Calculated properties

Crystal, Space group, Theory, Result
chalcopyrite AlAgTe2, -, r²SCAN+rVV10, volume of the conventional unit cell 483.8 Å³; number of atoms in the cell 16; volume per atom 30.24 Å³
Be5Cd23Tl2S30, "P1, triclinic", r²SCANh, volume of the conventional unit cell (Z = 1) 1400 Å³
MgSb2H2F14, Pnma, r²SCAN, volume of the conventional unit cell 1068 Å³; number of formula units Z 4; volume per atom 14.05 Å³
HfTaTe, P4/nmm, HSE06+D3(BJ), volume of the conventional unit cell (Z = 2) 126.7 Å³
Ca4Cd2AsPSb2, Cm, TPSS, volume of the conventional unit cell 552.4 Å³; number of formula units Z 2
SnTe2, "P-3m1, trigonal", rVV10, volume of the conventional unit cell (Z = 1) 98.61 Å³
hcp Ho, "P6_3/mmc, hexagonal", PBEsol, volume of the conventional unit cell 59.24 Å³; number of atoms in the cell 2
Nb8C5, "R-3m, rhombohedral", PBE, volume of the conventional unit cell (hexagonal axes) 522.0 Å³; number of atoms in the cell 39